Calculated properties

Within rMS-RPBEl, Ag2ZnGeSe4 (#82) is found to have a cell volume V of 406.5 Å³ and a number of formula units Z of 2.